| formula | symmetry | case | method | remark | result |
|---|---|---|---|---|---|
| Au2Ge3 | P63/mmc | - | r2SCAN meta-GGA | - | E_form 0.16 eV/atom |
| ScSiTe3 | P-31m | isolated sheet, 1-layer | PET-OMat-S+D3(BJ) (machine-learned potential) | - | cleavage energy Ecl 0.38 J/m² |
| Na2ZrCl6 (sodium hexachlorozirconate) | R-3 | - | r²SCAN+D3(BJ) | without LO-TO splitting | highest phonon wavenumber at q = 0 (without LO–TO splitting) 318 cm⁻¹ |
| double perovskite DyNbO6Sr2 | - | fluorine dopant on an oxygen site (F_O), 4e (0.18, 0.02, 0.27), under optimal growth conditions for forming this defect | r²SCAN with HSE06 band edges | further charges may be stable | defect formation energy ΔHD,q (q = +1, EF = EV) -3.30 eV; defect formation energy ΔHD,q (q = 0, EF = EV) 0.92 eV |
| F6MgMn | R-3 | - | r²SCAN+U | - | root-mean-square displacement of magnesium along the c axis at 298 K 0.083 Å; rms thermal displacement of Mg atoms normal to the c axis at 298 K 0.088 Å; root-mean-square displacement of manganese along the c axis at 298 K 0.071 Å; rms thermal displacement of Mn atoms normal to the c axis at 298 K 0.076 Å; root-mean-square displacement of fluorine along the c axis at 298 K 0.108 Å; rms thermal displacement of F atoms normal to the c axis at 298 K 0.106 Å |
| Nd3RuO7 | Amm2 | at 300 K | r2SCAN meta-GGA | - | phonon thermal conductivity in the a direction inside one 100 nm grain 2.1 W/mK; κL ∥ b (within one 100 nm grain) 1.3 W/mK; intragrain lattice thermal conductivity along c for a grain size of 100 nm 1.2 W/mK |
| AsBi3Tl4 | P-43m | - | r²SCAN+D3(BJ) | - | DOS within ~0.2 eV of EF 0.204 states/eV per atom |
| CrO6TbTe | P-31c | calculated at 600 K | r²SCAN+U | - | cubic anharmonic force as a percentage of the harmonic force at classical thermal displacements 19; Γ_4ph as a percentage of Γ_total for heat-carrying phonons 8; percent of lattice heat conduction due to interband phonon tunneling 8 |
| Nb5Pt | Cmmm | - | r2SCAN meta-GGA | - | CIELAB lightness L* 85; CIELAB a* (+ red, − green) -1; b* 5; CIELAB chroma C* 5 |
| Pt2SnTe3 | P-3m1 | 119Sn Mössbauer spectrum | r²SCAN+rVV10 | - | isomer shift (IS) at the Sn site relative to CaSnO3 or SnO2 2.69 mm/s |
| CaCuGaLa | F-43m | - | r2SCAN meta-GGA | - | elastic stiffness C11 71.9 GPa; elastic stiffness C12 40.1 GPa; elastic stiffness C44 32.8 GPa |
| GePtTm | Pnma | - | r2SCAN meta-GGA | - | density of states at the Fermi energy 0.36 per eV per atom |